Computed values

Cr1 Pt2 Sn4 [R-3m] | r2SCAN meta-GGA | calculated energy gap including spin-orbit interaction 0.00 eV
B1 Ru2 Y1 Zn2 [P4/mmm] | r2SCAN meta-GGA | enthalpy of formation -0.42 eV per atom
Fe2 I8 Rb3 [P1] | r2SCAN+U+rVV10 | me* 5.00 m_e
La2CrNi3As4 [P-4m2] | r2SCAN meta-GGA | worst-axis ρ0λ 48.1 ×10⁻¹⁶ Ω m² | current spin polarisation P 16 %
Pb5Se3Te2 [C2/m], at 1.5 GPa | GW (G₀W₀@r2SCAN) | calculated bandgap energy 0.83 eV
Mn2 O8 Ta1 Zr1 [Cmmm] | HSE06 hybrid DFT | calculated bandgap energy 0.00 eV
Au9 In2 Sr3 [Immm] | r2SCAN meta-GGA | V/N 22.9 A^3/atom
Ba1 Ir1 O6 Sb1 [P312], (11-20) surface plane, 5.3 Å film | r2SCAN+D3(BJ) | largest atomic spin magnetic moment 0.000 μ_B